We ran r²SCAN+rVV10 on Bi2In2La (Cmcm) and found that its La-site Vzz is 5.13 ×10²¹ V/m², its (Vxx − Vyy)/Vzz at the La site is 0.25, its magnitude of the La quadrupole coupling constant is 25.6 MHz and its highest La NQR frequency is 5.44 MHz.

We ran r²SCAN+rVV10 shifted to the HSE06 gap on TlDyPo2 (R-3m) (remark: 4f levels left out) and found that its theoretical absorption edge offset above Eg is 1.31 eV, its direct absorption onset at α = 10 μm⁻¹ is 2.33 eV, its α_dir(589 nm) is 1.4 per μm and its ideal solar cell efficiency for a 0.5 μm thick absorber with direct absorption only is 7.3 %.

When PuCd3O6 (R-3) is calculated with r²SCAN, the me* is 14.00 m_e.

When Mg2Cd2S3Se (Pmm2) (at 1 GPa) is calculated with WC, the theoretical direct gap Eg,dir is 1.684 eV.

When ZnPo (F-43m) is calculated with PET-MAD-S 1.6 (machine-learned potential), the longitudinal wave speed cL in a polycrystal is 3.020 km/s, the isotropic aggregate VS is 1.585 km/s and the Debye temperature from elastic constants is 166.8 K.

When Sr4PdPt (I41/amd) is calculated with r²SCAN, the volume is 33.8 A^3/atom.

When Hf substituting for In in wurtzite InN (P63mc) (1 in 18) is calculated with PBEsol, the substitutional energy is -3.48 eV.

When PbHS (P21/c) is calculated with r²SCAN+rVV10, the effective mass of holes in the b direction is 0.20 m_e, the effective mass of holes in the c direction is 0.23 m_e and the mh* normal to the bc plane is 19 m_e.

When InIrLa (Pnma) is calculated with r²SCAN, the elastic constant C44 is 40.1 GPa, the elastic constant C55 is 26.8 GPa and the elastic constant C66 is 18.6 GPa.

We ran r²SCAN on Pt4Y3Si4 (Immm) and found that its density of states at the Fermi energy is 0.31 per eV per atom.

When Ga4Ti2Ho (I4/mmm) is calculated with r²SCAN, the resistivity–mean free path product along the worst axis is 23.7 ×10⁻¹⁶ Ω m².

When Zn5AgSc4 (P4/mmm) is calculated with r²SCAN, the volume is 17.8 A^3/atom.

We ran PBEsol on NbMnRuIr (F-43m) and found that its theoretical band gap is 0.00 eV.

We ran r²SCAN on WSi2 on GaP(110) and found that its interface energy E_int is 1.72 J/m².

When the In0.625Al0.375P/In0.125Al0.875As interface, strained to GaAs (001) is calculated with HSE06 with spin–orbit coupling, the ΔEc (In0.125Al0.875As relative to In0.625Al0.375P) is -0.097 eV, the ΔEv (In0.625Al0.375P relative to In0.125Al0.875As) is -0.220 eV, the theoretical band gap Eg of In0.625Al0.375P is 2.185 eV and the theoretical band gap Eg of In0.125Al0.875As is 1.869 eV.

We ran r²SCAN+U on U3InRb4O12 (I4/mmm) and found that its nearest-neighbour U–O distance is 2.02 angstrom, its nearest-neighbour In–O distance is 2.19 angstrom and its nearest-neighbour Rb–O distance is 3.03 angstrom.

We ran r²SCAN on AlV2 (Fmmm) and found that its shear modulus of elasticity is 74 GPa and its Young's modulus is 183 GPa.

When AgBi2Se3Cl (P21/m) is calculated with r²SCAN+rVV10, the E_f is -0.54 eV per atom.

We ran r²SCAN on BaCaAl4O8 (Imm2) (at 600 K) and found that its median MFP of heat-carrying phonons is 4.5 nm, its median vg (heat carriers) is 2.7 km/s and its median lifetime of heat-carrying phonons is 2.2 ps.

When Ta2EuO6 (P4/mmm) is calculated with r²SCAN, the net spin moment is 0.00 μB/atom.

When NiMg7Si4O16 (P-1) is calculated with r²SCAN+U, the energy above the ground-state hull is 0.0 meV atom⁻¹ and the density is 3.44 g/cc.

When BaSi4O9 (P-6c2) is calculated with r²SCAN, the theoretical band gap is 5.05 eV.

We ran r²SCAN with HSE06 band edges on a missing S atom in alpha-AgSbS2 (C2/c) (site 8f at 0.14 0.15 0.7, in the growth that favours it most) (remark: further charges may be stable) and found that its defect formation energy at mid-gap is 0.91 eV.

We ran r²SCAN+rVV10 on Al2SnSe4 (I4/m) and found that its Al-site Vzz is -0.64 ×10²¹ V/m², its (Vxx − Vyy)/Vzz at the Al site is 0.00, its magnitude of the Al quadrupole coupling constant is 2.27 MHz, its highest Al NQR frequency is 0.681 MHz, its Sn-site Vzz is 30.9 ×10²¹ V/m² and its (Vxx − Vyy)/Vzz at the Sn site is 0.00.